Calculated properties

## RaSrBiCmO₆ [P-1]
r²SCAN results
ΔE_hull: 26 meV per atom
cohesive energy per atom: 5.15 eV/atom
crystal density: 8.81 g/cm3
M_tot: 0.00 μB per formula unit
energy of formation including the spin-orbit interaction: -2.466 eV/atom

## Cs₂NbOCl₅ [I4mm]
r²SCAN+rVV10 results
ΔE_hull: 0.0 meV per atom
cohesive energy per atom: 4.18 eV/atom
crystal density: 3.53 g/cm3

## Ba₂MnNbO₆ [I4/mmm]
r²SCAN+U results
ΔE_hull: 1 meV per atom
crystal density: 6.40 g/cm3

## Sc₂(TeO₃)₃ [P2₁/c]
r²SCAN results
ΔE_hull: 7 meV per atom
cohesive energy per atom: 4.97 eV/atom
crystal density: 4.82 g/cm3
energy of formation including the spin-orbit interaction: -2.073 eV/atom

## Ba₆SrIn₂ [C2/m]
r²SCAN results
ΔE_hull: 56 meV per atom
cohesive energy per atom: 2.35 eV/atom
crystal density: 4.15 g/cm3

## NdPuN₂I [P2₁/m]
r²SCAN results
remark: 4f levels left out
ΔE_hull: 0.0 meV per atom
crystal density: 7.56 g/cm3
total moment (4f moments not included): 0.00 μB per formula unit

## CsPaSe₃ [Pm-3m]
r²SCAN+rVV10 results
ΔE_hull: 0.0 meV per atom
cohesive energy per atom: 4.79 eV/atom
crystal density: 6.01 g/cm3
energy of formation including the spin-orbit interaction: -1.650 eV/atom

## SrPbIn₂I₆ [R3]
r²SCAN+rVV10 results
ΔE_hull: 68 meV per atom
cohesive energy per atom: 2.85 eV/atom
crystal density: 4.69 g/cm3
energy of formation including the spin-orbit interaction: -0.904 eV/atom